Computed values

[r2SCAN+rVV10] Pb2HfS4 (lead hafnium sulfide) [Pbam, #55]: theoretical lowest direct bandgap including spin-orbit interaction = 1.20 eV
[r2SCAN+rVV10] γ-germanium telluride: theoretical lowest direct bandgap including spin-orbit interaction = 0.26 eV
[DFT (r2SCAN)] LaAuOSe [Cmme, #67]: theoretical lowest direct bandgap including spin-orbit interaction = 1.31 eV
[DFT (r2SCAN)] Rb2HgGeO4 [I-4, #82]: theoretical lowest direct bandgap including spin-orbit interaction = 2.01 eV
[r2SCAN+rVV10] BiZrCl2 (bismuth zirconium chloride) [P-1, #2]: theoretical lowest direct bandgap including spin-orbit interaction = 0.64 eV
[DFT (r2SCAN)] Yb2Si5N8 [Cc, #9]: theoretical lowest direct bandgap including spin-orbit interaction = 0.10 eV
[r2SCAN+rVV10] La4N2TeSe2 [C2/m, #12]: theoretical lowest direct bandgap including spin-orbit interaction = 1.23 eV
[r2SCAN+rVV10] Pb2OI2 [C2/m]: theoretical lowest direct bandgap including spin-orbit interaction = 2.10 eV